rhombohedral BiZnO3 (R3) by r²SCAN → formation energy -1.2 eV atom⁻¹
triclinic Au4PCl (P-1) by r2SCAN+rVV10 → formation energy -0.2 eV atom⁻¹